Simulation summary

formula, space group, functional, theoretical smallest direct gap [eV]
Sr2Ge, Fm-3m, DD-RSH-CAM, 0.794